DFT results

| crystal | symmetry | system | theory | remark | result | experimental value |
|---|---|---|---|---|---|---|
| LiCrP2O7 | P21 | - | r2SCAN+U | - | energy above the convex hull 0.0 meV per atom; D_calc 3.07 g/cm³ | density 3.09 g/cm³ (calculated from X-ray cell, X-ray diffraction) |
| monoclinic Mo₅S₇SeTe₂ | No. 8 | 2D sheet, 2 layers | SOGGA | doubtful | valence band maximum below the vacuum level 5.2 eV | - |
| monoclinic Ag₅Si₂Te₇ | No. 9 | - | r2SCAN+rVV10 | - | g(EF) 0.46 per eV per atom | - |
| orthorhombic BaO₇SrTa₂ | No. 71 | - | GW (G0W0 from r2SCAN) | - | calculated direct gap Eg^dir 4.72 eV; renormalisation factor Z at the valence-band maximum 0.76; quasiparticle weight at the conduction band minimum 0.82; calculated Eg (with SOC) 4.20 eV; calculated Eg^dir (with SOC) 4.68 eV | - |
| potarite (PdHg) | P4/mmm | - | r²SCAN | - | spectral reflectance R(λ) at 450 nm 51 %; spectral reflectance R(λ) at 550 nm 50 %; spectral reflectance R(λ) at 633 nm 51 %; spectral reflectance R(λ) at 650 nm 53 % | - |
| CaHOAt | C2/m | (010) surface, 10.4 Å film | GGA-PBEsol | - | γ_surf 0.3 J/m^2 | - |
| monoclinic InNi₃Pd₃Sn | No. 6 | - | r²SCAN | - | mean interatomic distance between nickel and its 12 nearest neighbouring atoms 2.724 angstrom; mean interatomic distance between palladium and its 12 nearest neighbouring atoms 2.736 angstrom | - |
| orthorhombic AgNa₃O₂ | No. 72 | missing silver atom | r2SCAN with HSE06 band edges | further charges may be stable | acceptor ionization energy (0/1-) 0.87 eV; (0/1-) thermodynamic transition level below the conduction band edge 1.41 eV | - |
| 2H-BaCoO₃ | No. 194 | element: Co | PBEsol+U+V (U and V by linear response) | - | PBEsol+U+V max. site moment 1.18 μ_B | - |
| orthorhombic Mo₃VW₄ | No. 71 | - | r²SCAN | - | real part of the relative permittivity at 633 nm -1.3; ε2 at 633 nm 28 | - |
| orthorhombic N₅Si₃Y | No. 19 | hole carriers | HSE06+SOC | - | maximum PF/τ at 300 K 10 ×10¹⁰ W/(m K² s); maximum PF/τ at 600 K 13 ×10¹⁰ W/(m K² s) | - |
| monoclinic Au₃GaSb | No. 11 | - | r²SCAN | - | g(EF) 0.31 per eV per atom | - |
| trigonal O₆SnSrTe | No. 149 | tin antisite on the tellurium site, in the growth that favours it most | r2SCAN with HSE06 band edges | further charges may be stable | defect formation enthalpy with the Fermi energy at midgap 3.27 eV | - |
| rhombohedral CNi₃ | - | -1% uniaxial strain along [11-20] | MACE-MPA-0 (machine-learned potential) | - | lowest Γ-point phonon frequency excluding acoustic modes (imaginary reported as negative) 118.3 cm^-1 | - |
| tetragonal KRbSe | No. 131 | - | PET-OMAD-S+D3(BJ) (machine-learned potential) | - | lowest Γ-point phonon frequency excluding acoustic modes (imaginary reported as negative) 61.68 cm^-1; Tr(κL)/3 at 300 K 1.671 W m⁻¹ K⁻¹; lattice thermal conductivity perpendicular to the c axis at 300 K 1.714 W m⁻¹ K⁻¹; lattice thermal conductivity κL along c at 300 K 1.584 W m⁻¹ K⁻¹; lattice thermal conductivity (κxx + κyy + κzz)/3 at 300 K with one isotope per element 1.679 W m⁻¹ K⁻¹ | - |
| tetragonal AuMg₂PtSr | No. 107 | - | r²SCAN | - | g(EF) 0.38 per eV per atom | - |
| triclinic RbS₂Sb | No. 2 | - | r2SCAN+rVV10 and r2SCAN | - | electron Fröhlich coupling constant 3.60; binding energy of the electron polaron 82 meV; Frohlich coupling strength for holes 6.80; ⟨ħω_LO⟩ 21 meV | - |
| orthorhombic IrRu₃ | No. 59 | (100)-oriented surface, 6.4 Å film | MS-B86bl | doubtful | density of electronic states g(E) within roughly 0.2 eV on either side of the Fermi level 1.226 states/eV per atom | - |
| orthorhombic As₄Ga₄InSb | No. 44 | - | PET-OMAD-S (machine-learned potential) | - | G_VRH 31.19 GPa; E_Hill 79.23 GPa; Poisson's ratio (Voigt–Reuss–Hill average) 0.270; HV (empirical estimate) 4.710 GPa; speed of sound (longitudinal, polycrystalline) 4.268 km/s; shear sound speed (polycrystalline) 2.396 km/s | - |
| 2H-NiO₃Sr | - | (101̄2)-oriented surface, outermost layer 2 O, subsurface SrO, from the bulk band edges | HSE | - | CBM depth below vacuum 4.4 eV | - |
| HfRu5Ga4 | P4/mmm | - | r²SCAN | - | heat of formation -0.4 eV/atom | - |
| hexagonal BNb₂P | No. 194 | - | r²SCAN | - | imaginary part of the dielectric constant due to interband transitions at 3 eV 16; imaginary part of the dielectric constant due to interband transitions at 5 eV 14 | - |
| monoclinic Hg₂S₂SeZn | No. 5 | - | PET-OMAD-S (machine-learned potential) | - | V/N 22 Å3/atom | - |
| I4/mcm Mo5Si3(101) on R-3m Ba3P2O8(0001) | - | - | r2SCAN+rVV10 | this method failed a lab check: work of separation | W_sep 0.76 J/m^2 | - |
| monoclinic Ge₂NbO₆ | No. 15 | - | r²SCAN | - | heat of formation -2.1 eV/atom | - |
| PbCu2(SeO3)3 | P-1 | - | r2SCAN+U | - | energy above the convex hull 0.0 meV per atom; D_calc 5.54 g/cm³; E_form (SOC) -0.969 eV/atom | density 5.61 g/cm³ (triclinic, single crystal, calculated from X-ray cell) |
| orthorhombic Ag₂F₄Mg | No. 65 | - | r²SCAN | - | C44 10.9 GPa; C55 8.0 GPa; C66 24.8 GPa | - |
| monoclinic Al₉Fe₃Sc₂ | No. 15 | - | r²SCAN | - | average Bader charge of Sc 1.45 e; average Bader charge of Fe -3.43 e; average Bader charge of Al 0.82 e | - |
| orthorhombic Si₂Te₂Y₅ | No. 64 | - | r2SCAN+rVV10 | - | C44 36.0 GPa; C55 40.7 GPa; C66 26.4 GPa | - |
| monoclinic Ag₅O₅Sb | No. 12 | 121Sb Mössbauer parameters | r²SCAN | - | Sb Mössbauer isomer shift with respect to InSb 7.24 mm/s; e²qQ for Sb -5.12 mm/s; EFG Vzz (Sb) 11.7 ×10²¹ V/m²; Sb quadrupolar asymmetry parameter ηQ 0.28 | - |
| monoclinic Cu₂K₂S₄Th | No. 12 | - | r2SCAN+rVV10 | - | net magnetization 0.0 μB per atom | - |
| Ca2PdZn2 | Immm | (011) surface | r²SCAN | - | γ_surf 0.8 J/m^2 | - |